DFT results

phosphosiderite (FePO4·2H2O); r2SCAN+U; calculated bandgap: 2.94 eV
BaMnAs [P4/nmm]; rev-vdW-DF2; calculated bandgap: 0.00 eV
Cu2ZnGeTe4 [I-4, tetragonal], -1.5% (001) biaxial strain, out-of-plane dimension fixed; r2SCAN+D3(BJ)-ATM+SOC; calculated bandgap: 0.00 eV
SrPb2Se3 [P-3m1]; HSE06; calculated bandgap: 1.57 eV
C4H8N2S2 [C2/c, monoclinic]; HSE06; calculated bandgap: 4.84 eV
K2Rh2SnO6 [C2/m, monoclinic]; HSE06; calculated bandgap: 3.72 eV
zinc blende CdTe [F-43m, cubic], using the r2SCAN-rVV10 relaxed structure; r2SCANh; calculated bandgap: 1.71 eV; vs lab value: band gap 1.45 eV (bulk)
CaPt2Ge2 [C2/m]; r2SCAN; calculated bandgap: 0.00 eV
KLaZrSnO6 [P-421m]; HSE06; calculated bandgap: 4.57 eV
C6H5FN2 [P-1]; HSE06+D3; calculated bandgap: 4.66 eV
Ba2NF [Fd-3m, cubic]; HSE06; calculated bandgap: 1.74 eV
OsGa2 [Fddd, orthorhombic]; HSEsol; calculated bandgap: 1.30 eV